monoclinic In2AlI5(110) surface (space group C2/m, #12) | DFT-r2SCAN | surface formation energy: 0.05 J m⁻²